AlZnCa₆ in No. 139, (100) face, t_film = 5.3 Å / HSEsol (remark: doubtful: it includes the strain energy of another functional's geometry) / specific surface energy: 0.6 J/m2
RuSc₂Si₂ in No. 12, (201̄) face / r²SCAN / specific surface energy: 1.3 J/m2
AgMgY in No. 189, (101̄0) face, Y-terminated, with Ag beneath / r²SCAN / specific surface energy: 1.2 J/m2
Ho₂SbO₂ in No. 139, (103) face, O-terminated, with Ho₂Sb beneath / r²SCAN / specific surface energy: 0.9 J/m2
Th₂SrH₆ in No. 164, (011̄2) face / r²SCAN / specific surface energy: 1.0 J/m2
CuAlTeS in Cc, (110) surface / r2SCAN+rVV10 / specific surface energy: 0.6 J/m2
AlFe₃Sc₂ in No. 194, (101̄3) face / r²SCAN / specific surface energy: 1.9 J/m2
V₂Ti in No. 139, (103) face / GGA-PBEsol / specific surface energy: 2.4 J/m2